Computed values

Cm₂SiCl₂ [P3̄m1] was studied in r2SCAN+rVV10, where its magnitude of the Cm spin magnetic moment with spin-orbit coupling equals 6.59 μ_B.

Within r2SCAN+U, PaNpO₄ [R3̄m] is found to have a Np-site μ_spin magnitude (incl. SOC) of 3.28 μ_B.

Within r2SCAN, Ti₃TaFe₂ [P4/mmm] is found to have a Fe-site μ_spin magnitude (incl. SOC) of 1.18 μ_B and a total spin moment (SOC included) of 0.30 μB per formula unit.

CeBiO₂Cl₂ [P4mm] was studied in r2SCAN+U, where its Ce-site μ_spin magnitude (incl. SOC) equals 0.93 μ_B and its total spin moment (SOC included) equals 0.99 μB per formula unit.

Tl₃PbNi₂F₉ [P3̄m1] was studied in r2SCAN+U, where its Ni-site μ_spin magnitude (incl. SOC) equals 1.73 μ_B.